RbFeVSe₃ (P2₁/m, No. 11) by r2SCAN -> current spin polarization -44 %